Simulation summary

With HSE, we obtain for CsPb [I4$_1$/acd, no. 142] a computed band gap of 0.76 eV.

Calculations on HfPtTe$_4$ [C2/m, no. 12] with LDA yield a computed band gap of 0.00 eV.